Computed values

When Sc2AsPSe6Te2 in P1 is calculated with DFT (PBEsol), the lowest zone-center optical phonon frequency (negative if imaginary) is 26.64 cm^-1.

When strontium dibromide in Pnma, orthorhombic (for T = 300 K) is calculated with r2SCAN+rVV10, the median phonon mean free path for heat conduction is 22 nm, the median group velocity of heat-carrying phonons is 1.5 km/s and the median lifetime of the phonons responsible for heat conduction is 13 ps.

We ran r2SCAN+rVV10 with HSE06 band edges on cubic MgO (100)/orthorhombic LaYO3 (100) and found that its valence band offset (MgO relative to LaYO3) is 0.30 eV and its conduction band offset (MgO relative to LaYO3) is 0.63 eV.

When the Pd-Co compound PdCo8 in I4/mmm, tetragonal (+2% (001) biaxial strain) is calculated with DFT (r2SCAN), the lowest zone-center optical phonon frequency (negative if imaginary) is 139.9 cm^-1.